Computed values

[r2SCAN] Y6RhAg5 (space group Cmmm): Re(ε) at 633 nm = -3.5, ε_2 at 633 nm = 7.2
[r2SCAN] PtSc7Cl12 (space group R-3): energy above the convex hull = 0.0 meV/atom, atomization energy per atom = 4.61 eV atom⁻¹, density = 3.25 g/cc, energy of formation including the spin-orbit interaction = -2.140 eV atom⁻¹